Compound & Space group & Method & Result \\
\hline
InGaO3 & Cmc21 & r2SCAN+D3(BJ) & volume of the conventional unit cell (Z = 4) 246.4 Å³; volume per atom 12.32 Å³ \\
TaTiMo2 & Cmm2 & DFT-PBEsol & cell volume V 128.2 Å³; number of formula units Z 2 \\
trigonal Te & P3221 & r2SCAN+D3(BJ) & unit-cell volume (3 atoms) 102.6 Å³ \\
LiFeSe2 & Pna21 & DFT (r2SCAN) & conventional cell volume (16 atoms) 371.2 Å³ \\
Ti3Ta2 & P3m1 & DFT-PBEsol & unit-cell volume (10 atoms) 172.2 Å³ \\
LaRhPtAl2 & P4/nmm & DFT (r2SCAN) & unit-cell volume 191.2 Å³; number of formula units Z 2 \\
LiTaO3 & Pnma & SevenNet-l3i5+D3(BJ) (machine-learned potential) & unit cell volume 202.1 Å³; number of formula units Z 4; volume per atom 10.10 Å³ \\
Co3ZnGa3 & P63/mmc & DFT (r2SCAN) & unit cell volume (Z = 2) 180.0 Å³; volume per atom 12.86 Å³ \\
BaP3 & C2/m & DFT (r2SCAN) & unit-cell volume 400.6 Å³; number of formula units Z 4; volume per atom 25.04 Å³ \\
CsLiBe2O3 & Cm & r2SCAN+rVV10 & volume of the conventional unit cell 217.0 Å³; number of formula units Z 2 \\
KSrNbO4 & P4/nmm & DFT (r2SCAN) & volume of the unit cell (14 atoms) 209.3 Å³ \\
Eu & Im-3m & DFT (LDA) & unit-cell volume (2 atoms) 69.32 Å³; volume per atom 34.66 Å³ \\